With r2SCAN, we obtain for NdNi2Ge2 (I4/mmm) a pressure coefficient dω/dp of the highest optical phonon of 3.4 cm-1/GPa, a mode Grüneisen parameter of the highest-frequency phonon of 1.67, a minimum mode Grüneisen parameter γ_min (ω ≥ 50 cm-1) of 1.51 and a B of 122 GPa.